First-principles data

r2SCAN+rVV10 with HSE06 band edges run on alpha-beryllium chloride, S dopant on a Cl site (S(Cl)) finished: unpaired electrons (charge +1) = 0.00, unpaired electrons (charge 0) = 1, unpaired electrons (charge -1) = 0.00
r²SCAN run on MnNi4Sb (C2/m) finished: mean Bader basin volume (Mn) = 10.4 Å³, mean Bader basin volume (Ni) = 11.8 Å³, mean Bader basin volume (Sb) = 17.2 Å³
mBEEF run on Mn2CoGe (F-43m) finished: calculated band gap = 0.00 eV
r²SCAN run on Mg6Bi2PN (Fm-3m) finished: energy above hull = 35 meV/atom, cohesive energy = 2.87 eV/atom, density = 5.07 g/cm³, formation energy with spin-orbit coupling = -0.556 eV/atom
r²SCAN run on ScCo2Ge4 (Pnma) finished: mean Bader charge (Sc) = 1.54 e, mean Bader charge (Co) = -0.46 e, mean Bader charge (Ge) = -0.15 e
HSE run on cuspidine-type Pr4Ga2O9, Cl dopant on an O site (Cl(O)), site 4e at 0.42 0.0 0.11 (remark: 4f levels left out) finished: transition level above valence band (+1/-1) = 4.36 eV, transition level below conduction band (+1/-1) = 0.79 eV
r2SCAN+rVV10 run on Be4P2Te (I-4m2) finished: formation energy = -0.31 eV per atom
r²SCAN run on olivine-type Cd2GeO4 (Pnma), (301) surface finished: surface energy = 0.87 J/m²
r²SCAN run on La5V3O7S6 (Pmmn), (001) facet, S-terminated, with 2 La beneath finished: outer atoms move out from slab middle (S) = 0.08 Å
r2SCAN+rVV10 run on C14H8N2 (P21/c) finished: mean Bader basin volume (C) = 9.8 Å³, mean Bader basin volume (H) = 6.6 Å³, mean Bader basin volume (N) = 16.4 Å³
r2SCAN+rVV10 run on Sr2Ag4InBi3 (P-4m2) finished: mean interband ε2 from 800 to 2500 nm = 22
r²SCAN run on RbScO2 (P6_3/mmc), -2% uniaxial strain along [1-100] finished: lowest optical phonon at the zone centre (negative if imaginary) = 69.93 cm⁻¹, mean electronic relative permittivity = 3.770, long-wavelength refractive index (mean over directions) = 1.942